DFT results

[r²SCAN with HSE06 band edges] Cu2Al2TeS3 (C2), Al on Cu's site (remark: further charges may be stable): zero-phonon line for hole capture in charge state 0 = 1.42 eV, structural relaxation energy after a defect of charge 0 captures a hole = 0.63 eV, average phonon energy ⟨ħω⟩ for hole trapping at a defect of charge 0 = 33 meV, lower-bound Huang-Rhys factor for capture of a hole by the defect with charge 0 = 19.2, classical barrier for nonradiative hole capture in charge state 0 = 0.25 eV, PL peak position for radiative hole capture by the 0 charge state = 0.79 eV
[r²SCAN with HSE06 band edges] MgZn2(AsO4)2 (P21/c), Zn vacancy (remark: further charges may be stable): 0–0 transition energy for electron capture starting from charge state -1 = 2.57 eV, reorganization energy for electron capture by the q = -1 defect = 1.34 eV, avg. phonon energy (e⁻ capture at q = -1) = 65 meV, Huang–Rhys factor S (lower bound, electron capture, q = -1) = 20.4, classical nonradiative multiphonon (NMP) barrier for electron capture in charge state -1 = 0.28 eV, luminescence band maximum for radiative capture of an electron by the defect with charge -1 = 1.23 eV
[HSE06] beta-TaON (P21/c), W_Ta: zero-phonon line for hole capture in charge state 0 = 2.38 eV, structural relaxation energy after a defect of charge 0 captures a hole = 0.49 eV, average phonon energy ⟨ħω⟩ for hole trapping at a defect of charge 0 = 83 meV, lower-bound Huang-Rhys factor for capture of a hole by the defect with charge 0 = 5.8, classical barrier for nonradiative hole capture in charge state 0 = 1.85 eV, PL peak position for radiative hole capture by the 0 charge state = 1.89 eV
[r²SCAN with HSE06 band edges] M-type HoTaO4, F_O, 8f site at (0.16, 0.29, 0.66): zero-phonon line for hole capture in charge state 0 = 4.39 eV, structural relaxation energy after a defect of charge 0 captures a hole = 1.00 eV, average phonon energy ⟨ħω⟩ for hole trapping at a defect of charge 0 = 74 meV, lower-bound Huang-Rhys factor for capture of a hole by the defect with charge 0 = 13.6, classical barrier for nonradiative hole capture in charge state 0 = 2.85 eV, PL peak position for radiative hole capture by the 0 charge state = 3.38 eV
[HSE06] wurtzite CdSe, Ta_Cd (remark: further charges may be stable): 0–0 transition energy for electron capture starting from charge state +3 = 0.91 eV, reorganization energy for electron capture by the q = +3 defect = 0.28 eV, avg. phonon energy (e⁻ capture at q = +3) = 23 meV, Huang–Rhys factor S (lower bound, electron capture, q = +3) = 12.2, classical nonradiative multiphonon (NMP) barrier for electron capture in charge state +3 = 0.35 eV, luminescence band maximum for radiative capture of an electron by the defect with charge +3 = 0.63 eV
[r²SCAN with HSE06 band edges] CuZn2GaS4 (I-42m), interstitial H: zero-phonon line for hole capture in charge state -1 = 1.44 eV, structural relaxation energy after a defect of charge -1 captures a hole = 0.77 eV, classical barrier for nonradiative hole capture in charge state -1 = 0.15 eV, PL peak position for radiative hole capture by the -1 charge state = 0.68 eV
[r²SCAN with HSE06 band edges] LuBi(BO3)2 (R-3), Ni on Lu's site: zero-phonon line for hole capture in charge state -3 = 4.04 eV, structural relaxation energy after a defect of charge -3 captures a hole = 1.01 eV, PL peak position for radiative hole capture by the -3 charge state = 3.03 eV, luminescence band width at 300 K for capture of a hole by the defect with charge -3 = 0.60 eV
[r²SCAN with HSE06 band edges] m-ZrO2, Cl_O, Wyck. 4e, frac. coords [0.43, 0.17, 0.66] (remark: further charges may be stable): zero-phonon line for hole capture in charge state 0 = 4.81 eV, structural relaxation energy after a defect of charge 0 captures a hole = 0.73 eV, average phonon energy ⟨ħω⟩ for hole trapping at a defect of charge 0 = 67 meV, lower-bound Huang-Rhys factor for capture of a hole by the defect with charge 0 = 10.9, classical barrier for nonradiative hole capture in charge state 0 = 5.73 eV, PL peak position for radiative hole capture by the 0 charge state = 4.08 eV
[r²SCAN with HSE06 band edges] BaSbO2Cl (Cmcm), V_O (remark: further charges may be stable): 0–0 transition energy for electron capture starting from charge state +2 = 2.41 eV, reorganization energy for electron capture by the q = +2 defect = 1.33 eV, avg. phonon energy (e⁻ capture at q = +2) = 22 meV, Huang–Rhys factor S (lower bound, electron capture, q = +2) = 59.9, classical nonradiative multiphonon (NMP) barrier for electron capture in charge state +2 = 0.22 eV, luminescence band maximum for radiative capture of an electron by the defect with charge +2 = 1.08 eV
[r²SCAN with HSE06 band edges] BaDy2PdO5 (P4/mbm), Pd_Ba: 0–0 transition energy for electron capture starting from charge state 0 = 2.61 eV, reorganization energy for electron capture by the q = 0 defect = 1.00 eV, avg. phonon energy (e⁻ capture at q = 0) = 44 meV, Huang–Rhys factor S (lower bound, electron capture, q = 0) = 22.7, luminescence band maximum for radiative capture of an electron by the defect with charge 0 = 1.61 eV
[r²SCAN+rVV10 with HSE06 band edges] Cs2Te2 (Pbam), F_Te: 0–0 transition energy for electron capture starting from charge state 0 = 1.04 eV, reorganization energy for electron capture by the q = 0 defect = 0.43 eV, avg. phonon energy (e⁻ capture at q = 0) = 9 meV, Huang–Rhys factor S (lower bound, electron capture, q = 0) = 50.0, classical nonradiative multiphonon (NMP) barrier for electron capture in charge state 0 = 0.21 eV, luminescence band maximum for radiative capture of an electron by the defect with charge 0 = 0.61 eV
[r²SCAN with HSE06 band edges] La3AlO6 (Cmc21), Mg_Al: 0–0 transition energy for electron capture starting from charge state 0 = 4.83 eV, reorganization energy for electron capture by the q = 0 defect = 1.41 eV, avg. phonon energy (e⁻ capture at q = 0) = 49 meV, Huang–Rhys factor S (lower bound, electron capture, q = 0) = 28.5, classical nonradiative multiphonon (NMP) barrier for electron capture in charge state 0 = 2.08 eV, luminescence band maximum for radiative capture of an electron by the defect with charge 0 = 3.42 eV
[r²SCAN with HSE06 band edges] defect chalcopyrite ZnAl2Se4, Li_Zn (remark: further charges may be stable): 0–0 transition energy for electron capture starting from charge state 0 = 2.54 eV, reorganization energy for electron capture by the q = 0 defect = 0.57 eV, avg. phonon energy (e⁻ capture at q = 0) = 30 meV, Huang–Rhys factor S (lower bound, electron capture, q = 0) = 18.9, classical nonradiative multiphonon (NMP) barrier for electron capture in charge state 0 = 1.71 eV, luminescence band maximum for radiative capture of an electron by the defect with charge 0 = 1.97 eV
[r²SCAN+rVV10 with HSE06 band edges] Te4O9 (R-3), V_Te, 18f site at (0.02, 0.28, 0.58) (remark: further charges may be stable): zero-phonon line for hole capture in charge state -4 = 2.01 eV, structural relaxation energy after a defect of charge -4 captures a hole = 0.60 eV, average phonon energy ⟨ħω⟩ for hole trapping at a defect of charge -4 = 34 meV, lower-bound Huang-Rhys factor for capture of a hole by the defect with charge -4 = 17.8, classical barrier for nonradiative hole capture in charge state -4 = 0.83 eV, PL peak position for radiative hole capture by the -4 charge state = 1.41 eV
[r²SCAN with HSE06 band edges] AlSnSbO6 (P-31c), N_O (remark: further charges may be stable): zero-phonon line for hole capture in charge state -1 = 3.03 eV, structural relaxation energy after a defect of charge -1 captures a hole = 1.04 eV, average phonon energy ⟨ħω⟩ for hole trapping at a defect of charge -1 = 61 meV, lower-bound Huang-Rhys factor for capture of a hole by the defect with charge -1 = 17.0, classical barrier for nonradiative hole capture in charge state -1 = 0.96 eV, PL peak position for radiative hole capture by the -1 charge state = 2.00 eV
[r²SCAN with HSE06 band edges] ZnPdF6 (R-3), In_Zn (remark: further charges may be stable): zero-phonon line for hole capture in charge state 0 = 2.43 eV, structural relaxation energy after a defect of charge 0 captures a hole = 0.86 eV, average phonon energy ⟨ħω⟩ for hole trapping at a defect of charge 0 = 52 meV, lower-bound Huang-Rhys factor for capture of a hole by the defect with charge 0 = 16.4, classical barrier for nonradiative hole capture in charge state 0 = 0.73 eV, PL peak position for radiative hole capture by the 0 charge state = 1.58 eV
[r²SCAN with HSE06 band edges] B4C (Cm), B vacancy, site 2a at 0.69 0 0.81 (remark: further charges may be stable): 0–0 transition energy for electron capture starting from charge state 0 = 2.45 eV, reorganization energy for electron capture by the q = 0 defect = 0.51 eV, avg. phonon energy (e⁻ capture at q = 0) = 47 meV, Huang–Rhys factor S (lower bound, electron capture, q = 0) = 10.9, classical nonradiative multiphonon (NMP) barrier for electron capture in charge state 0 = 1.86 eV, luminescence band maximum for radiative capture of an electron by the defect with charge 0 = 1.95 eV
[r²SCAN with HSE06 band edges] KTP-type KGeO(PO4), Sb_Ge, site at 0.13 0.5 0.56, multiplicity 4, Wyckoff letter a: zero-phonon line for hole capture in charge state -1 = 3.67 eV, structural relaxation energy after a defect of charge -1 captures a hole = 1.63 eV, average phonon energy ⟨ħω⟩ for hole trapping at a defect of charge -1 = 64 meV, classical barrier for nonradiative hole capture in charge state -1 = 0.64 eV, PL peak position for radiative hole capture by the -1 charge state = 2.04 eV, luminescence band width at 300 K for capture of a hole by the defect with charge -1 = 0.83 eV
[r²SCAN with HSE06 band edges] Sr3Ge2B6O16 (P-1), Be on B's site, site 2i at 0.27 0.74 0.3 (remark: further charges may be stable): 0–0 transition energy for electron capture starting from charge state 0 = 4.71 eV, reorganization energy for electron capture by the q = 0 defect = 1.40 eV, avg. phonon energy (e⁻ capture at q = 0) = 96 meV, Huang–Rhys factor S (lower bound, electron capture, q = 0) = 14.6, classical nonradiative multiphonon (NMP) barrier for electron capture in charge state 0 = 1.95 eV, luminescence band maximum for radiative capture of an electron by the defect with charge 0 = 3.31 eV
[r²SCAN with HSE06 band edges] ordered Ba0.5Sr0.5O (R-3m), V_Sr (remark: further charges may be stable): 0–0 transition energy for electron capture starting from charge state -1 = 2.96 eV, reorganization energy for electron capture by the q = -1 defect = 0.75 eV, avg. phonon energy (e⁻ capture at q = -1) = 35 meV, Huang–Rhys factor S (lower bound, electron capture, q = -1) = 21.2, classical nonradiative multiphonon (NMP) barrier for electron capture in charge state -1 = 1.65 eV, luminescence band maximum for radiative capture of an electron by the defect with charge -1 = 2.22 eV
[r²SCAN with HSE06 band edges] Ba3MgNb2O9 (P-3m1), interstitial H (remark: further charges may be stable): zero-phonon line for hole capture in charge state 0 = 3.80 eV, structural relaxation energy after a defect of charge 0 captures a hole = 0.85 eV, average phonon energy ⟨ħω⟩ for hole trapping at a defect of charge 0 = 78 meV, lower-bound Huang-Rhys factor for capture of a hole by the defect with charge 0 = 11.0, classical barrier for nonradiative hole capture in charge state 0 = 2.54 eV, PL peak position for radiative hole capture by the 0 charge state = 2.94 eV
[r²SCAN with HSE06 band edges] Mg3WN4 (Pmn21), Al_Mg, Wyckoff site 4b, x = 0.25, y = 0.33, z = 0.5 (remark: further charges may be stable): zero-phonon line for hole capture in charge state 0 = 3.74 eV, structural relaxation energy after a defect of charge 0 captures a hole = 0.80 eV, average phonon energy ⟨ħω⟩ for hole trapping at a defect of charge 0 = 81 meV, lower-bound Huang-Rhys factor for capture of a hole by the defect with charge 0 = 9.9, classical barrier for nonradiative hole capture in charge state 0 = 2.70 eV, PL peak position for radiative hole capture by the 0 charge state = 2.94 eV
[r²SCAN with HSE06 band edges] alpha-TeO2, Cl_O: zero-phonon line for hole capture in charge state -1 = 2.84 eV, structural relaxation energy after a defect of charge -1 captures a hole = 0.96 eV, average phonon energy ⟨ħω⟩ for hole trapping at a defect of charge -1 = 44 meV, classical barrier for nonradiative hole capture in charge state -1 = 0.92 eV, PL peak position for radiative hole capture by the -1 charge state = 1.88 eV, luminescence band width at 300 K for capture of a hole by the defect with charge -1 = 0.58 eV
[r²SCAN+rVV10 with HSE06 band edges] CuAlBr4 (P-42c), Si on Al's site: zero-phonon line for hole capture in charge state 0 = 2.13 eV, structural relaxation energy after a defect of charge 0 captures a hole = 1.03 eV, average phonon energy ⟨ħω⟩ for hole trapping at a defect of charge 0 = 16 meV, lower-bound Huang-Rhys factor for capture of a hole by the defect with charge 0 = 64.4, classical barrier for nonradiative hole capture in charge state 0 = 0.29 eV, PL peak position for radiative hole capture by the 0 charge state = 1.10 eV
[r²SCAN with HSE06 band edges] Y(CN2)F (P21/m), Mg_Y (remark: further charges may be stable): 0–0 transition energy for electron capture starting from charge state 0 = 3.69 eV, reorganization energy for electron capture by the q = 0 defect = 0.85 eV, avg. phonon energy (e⁻ capture at q = 0) = 58 meV, Huang–Rhys factor S (lower bound, electron capture, q = 0) = 14.8, classical nonradiative multiphonon (NMP) barrier for electron capture in charge state 0 = 2.36 eV, luminescence band maximum for radiative capture of an electron by the defect with charge 0 = 2.84 eV
[r²SCAN with HSE06 band edges] HoAsO4 (I41/amd), N_O: 0–0 transition energy for electron capture starting from charge state 0 = 3.13 eV, reorganization energy for electron capture by the q = 0 defect = 1.12 eV, avg. phonon energy (e⁻ capture at q = 0) = 61 meV, Huang–Rhys factor S (lower bound, electron capture, q = 0) = 18.4, luminescence band maximum for radiative capture of an electron by the defect with charge 0 = 2.02 eV
[r²SCAN with HSE06 band edges] BaCu2GeS4 (P3121), Co_Cu (remark: further charges may be stable): 0–0 transition energy for electron capture starting from charge state +1 = 1.45 eV, reorganization energy for electron capture by the q = +1 defect = 0.24 eV, avg. phonon energy (e⁻ capture at q = +1) = 26 meV, Huang–Rhys factor S (lower bound, electron capture, q = +1) = 9.3, classical nonradiative multiphonon (NMP) barrier for electron capture in charge state +1 = 1.50 eV, luminescence band maximum for radiative capture of an electron by the defect with charge +1 = 1.21 eV
[r²SCAN with HSE06 band edges] monoclinic RbTaO3, Mo_Ta, Wyckoff position 4i (0.26, 0, 0.7): zero-phonon line for hole capture in charge state 0 = 3.20 eV, structural relaxation energy after a defect of charge 0 captures a hole = 1.02 eV, average phonon energy ⟨ħω⟩ for hole trapping at a defect of charge 0 = 87 meV, lower-bound Huang-Rhys factor for capture of a hole by the defect with charge 0 = 11.6, classical barrier for nonradiative hole capture in charge state 0 = 1.18 eV, PL peak position for radiative hole capture by the 0 charge state = 2.19 eV
[r²SCAN with HSE06 band edges] aragonite CaCO3, N_O, 8d site (0.09, 0.03, 0.82) (remark: further charges may be stable): 0–0 transition energy for electron capture starting from charge state 0 = 3.45 eV, reorganization energy for electron capture by the q = 0 defect = 1.41 eV, avg. phonon energy (e⁻ capture at q = 0) = 87 meV, Huang–Rhys factor S (lower bound, electron capture, q = 0) = 16.1, classical nonradiative multiphonon (NMP) barrier for electron capture in charge state 0 = 0.74 eV, luminescence band maximum for radiative capture of an electron by the defect with charge 0 = 2.04 eV
[r²SCAN with HSE06 band edges] Ga3O3(PO4) (R3m), S_O, Wyckoff site 9b, x = 0.21, y = 0.79, z = 0.77 (remark: further charges may be stable): 0–0 transition energy for electron capture starting from charge state +2 = 3.67 eV, reorganization energy for electron capture by the q = +2 defect = 3.02 eV, avg. phonon energy (e⁻ capture at q = +2) = 49 meV, Huang–Rhys factor S (lower bound, electron capture, q = +2) = 62.1, classical nonradiative multiphonon (NMP) barrier for electron capture in charge state +2 = 0.03 eV
[r²SCAN+rVV10 with HSE06 band edges] ordered Mg0.5Zn0.5Se (P-4m2), Se_i (remark: further charges may be stable): 0–0 transition energy for electron capture starting from charge state +1 = 2.64 eV, reorganization energy for electron capture by the q = +1 defect = 0.26 eV, avg. phonon energy (e⁻ capture at q = +1) = 28 meV, Huang–Rhys factor S (lower bound, electron capture, q = +1) = 9.4, classical nonradiative multiphonon (NMP) barrier for electron capture in charge state +1 = 5.42 eV, luminescence band maximum for radiative capture of an electron by the defect with charge +1 = 2.38 eV
[r²SCAN with HSE06 band edges] Sr2TiO3F2 (P4/nmm), N_O, Wyckoff position 4f (0.75, 0.25, 0.29) (remark: further charges may be stable): 0–0 transition energy for electron capture starting from charge state 0 = 2.12 eV, reorganization energy for electron capture by the q = 0 defect = 1.26 eV, avg. phonon energy (e⁻ capture at q = 0) = 63 meV, Huang–Rhys factor S (lower bound, electron capture, q = 0) = 19.9, classical nonradiative multiphonon (NMP) barrier for electron capture in charge state 0 = 0.15 eV, luminescence band maximum for radiative capture of an electron by the defect with charge 0 = 0.86 eV